Simulation summary

Ba₂CuWO₆ in I4/mmm, at 600 K by r2SCAN → frequency below which heat is carried (50%) 71 cm-1, frequency below which heat is carried (90%) 337 cm-1
Mg₂GaO₂(BO₃) in Pbam by r2SCAN → Frohlich coupling (hole) 6.5, Frohlich coupling (electron) 1.7
CsCuZrS3 in Cmcm by r2SCAN → elastic constant (C44) 19.1 GPa, elastic constant (C55) 32.7 GPa, elastic constant (C66) 19.3 GPa
MnMoBO₄ in P2₁ by HSE06 → magnetic moment 0.00 μB per atom
Sn₂O₃ in R-3 by r2SCAN and r2SCAN+rVV10 → static dielectric constant 9.2
GaTaO₄ in C2/m, hole-type charge carriers by HSE06 + SOC → Seebeck coefficient at 600 K (doping 1e+18 per cm³) 806 μV/K, Seebeck coefficient at 600 K (doping 1e+19 per cm³) 608 μV/K, Seebeck coefficient at 600 K (doping 1e+20 per cm³) 410 μV/K, Seebeck coefficient at 600 K (doping 1e+21 per cm³) 213 μV/K
ZnTa₂N₄ in I-42d, compare: mixture by BEEF-vdW against the same mixture relaxed again → energy in BEEF-vdW above the mixture of its competing phases 23 meV per atom
Ba2Sc2Sn2O in I4/mmm by r2SCAN → bulk over shear modulus 1.40, longitudinal sound speed 3.92 km/s, transverse sound speed 2.37 km/s, mean sound speed 2.62 km/s, Debye temperature 258 K, minimum lattice thermal conductivity 0.53 W/(m K)
BaRh₂Bi₂ in Fddd by r2SCAN+rVV10 → calculated band gap 0.00 eV
HfZr₂Se₃S₃ in Cm by LDA (remark: doubtful) → electron effective mass 0.52 electron masses
CaTi₂O₅ in Pbam, H interstitial (Hᵢ) by DD-RSH-CAM → transition level above valence band (+1/0) 4.57 eV, transition level above valence band (0/-1) 4.84 eV, transition level below conduction band (0/-1) 0.69 eV
CdBeHg₂Te₄ in I-42m by r2SCAN+D4 → calculated band gap 0.73 eV
amorphous silicon-selenium (21 at.% Si and 79 at.% Se) by r2SCAN+rVV10 (remark: a learned potential made the glass) → harmonic heat capacity (100 K) 0.226 J/(g K), harmonic heat capacity (150 K) 0.274 J/(g K), harmonic heat capacity (200 K) 0.303 J/(g K), harmonic heat capacity (250 K) 0.321 J/(g K), harmonic heat capacity (300 K) 0.333 J/(g K), harmonic heat capacity (400 K) 0.346 J/(g K)
LiMgPO4 in Pnma by r2SCAN → nearest neighbours (P–O) 1.52 Å, nearest neighbours (Mg–O) 2.04 Å, nearest neighbours (Li–O) 2.09 Å
chalcopyrite BeSiAs₂, vacancy on the As sublattice (V_As) by r2SCAN with HSE06 band edges → transition level above valence band (+1/0) 0.64 eV, transition level below conduction band (+1/0) 1.02 eV, transition level above valence band (0/-1) 1.30 eV, transition level below conduction band (0/-1) 0.36 eV
YPu₃Te₄ in Cmmm by r2SCAN+rVV10 → electrons per atom (filled shells, Y 4d) 2.1, electrons per atom (filled shells, Pu 6d) 2.2, electrons per atom (filled shells, Pu 5f) 5.7, band centre from the Fermi level (filled shells, Pu 5f) -0.78 eV, electrons per atom (filled shells, Te 5s) 1.5, band centre from the Fermi level (filled shells, Te 5s) -12.29 eV